Computed values

Calculations on the point defect V<sub>C</sub> in monoclinic C<sub>8</sub>H<sub>8</sub>O<sub>2</sub> in P2<sub>1</sub>/c, #14 (4e site (0.16, 0.02, 0.38)) with r²SCAN+rVV10 with HSE06 band edges yield a zero-phonon energy for electron capture at a centre of charge +1 of 3.50 eV, a lattice relaxation energy for electron capture by the +1 charge state of 0.33 eV, a mean energy of the phonons coupled to electron capture by a center of charge +1 of 151 meV, a classical barrier for nonradiative electron capture in the +1 charge state of 7.67 eV, a PL peak position for radiative electron capture by the +1 charge state of 3.17 eV and a luminescence band width at 300 K for capture of an electron by the defect with charge +1 of 0.52 eV.
With r2SCAN, we obtain for tetragonal CuNi<sub>2</sub>Mn in P4/mmm, #123 a 11 component of the elastic stiffness tensor in Voigt notation of 243 GPa, a 12 component of the elastic stiffness tensor in Voigt notation of 128 GPa, a 13 component of the elastic stiffness tensor in Voigt notation of 151 GPa, a 33 component of the elastic stiffness tensor in Voigt notation of 220 GPa, a 44 component of the elastic stiffness tensor in Voigt notation of 124 GPa and a 66 component of the elastic stiffness tensor in Voigt notation of 108 GPa.